DFT results

| crystal | space group | theory | result |
|---|---|---|---|
| BaSnO3 | R-3 | rigid-ion Morse (force field) | unit cell volume (hexagonal axes, Z = 6) 486.0 Å³ |
| Cu2Al2SeSTe2 | C2 | optB88-vdW | unit cell volume (16 atoms) 389.5 Å³ |
| CoRhAs2 | Pmn21 | DFT-PBEsol | volume of the conventional unit cell 113.5 Å³; number of formula units Z 2 |
| RbTlSe2 | I4/mcm | r2SCAN+rVV10 | unit-cell volume (Z = 4) 487.7 Å³ |
| Sc3Cu2Zn | P4/mmm | rMS-RPBEl | volume of the conventional unit cell 107.4 Å³; number of atoms in the cell 6 |
| ordered LiMg0.5Cd0.5 | Fm-3m | DFT (LDA) | conventional cell volume (16 atoms) 272.0 Å³ |
| Y2S3 | C2/c | DFT (LDA) | volume of the unit cell 479.1 Å³; number of atoms in the cell 20 |
| Ba3Y2Cu2PtO10 | C2/m | DFT-r2SCAN | volume of the unit cell 517.7 Å³; number of atoms in the cell 36 |